First-principles data

copper tin tungsten sulfide Cu6SnWS8 (space group F-43m, cubic) by HSE06 => hole Fermi surface complexity factor (HSE06) 3.0, HSE06 hole effective mass along the lightest direction 1.13 m_0, maximum effective mass of holes over all directions with the HSE06 hybrid functional 1.13 m_0, HSE06 minimum direct VB1–VB2 splitting near the VBM 0.01 eV, assured p-type complexity factor at the HSE06 level 3.0, assured hole density-of-states effective mass (HSE06) 2.33 m_0
beryllium zirconium nitride Be4ZrN4 (space group C2/c, monoclinic) by HSE06 => hole Fermi surface complexity factor (HSE06) 1.4, HSE06 hole effective mass along the lightest direction 0.33 m_0, maximum effective mass of holes over all directions with the HSE06 hybrid functional 2.26 m_0, HSE06 minimum direct VB1–VB2 splitting near the VBM 0.27 eV, assured p-type complexity factor at the HSE06 level 1.4, assured hole density-of-states effective mass (HSE06) 0.87 m_0
indium gallium selenide InGaSe3 (space group P61, hexagonal) by HSE06 => hole Fermi surface complexity factor (HSE06) 1.2, HSE06 hole effective mass along the lightest direction 2.17 m_0, maximum effective mass of holes over all directions with the HSE06 hybrid functional 2.54 m_0, HSE06 minimum direct VB1–VB2 splitting near the VBM 0.02 eV, assured p-type complexity factor at the HSE06 level 1.2, assured hole density-of-states effective mass (HSE06) 2.61 m_0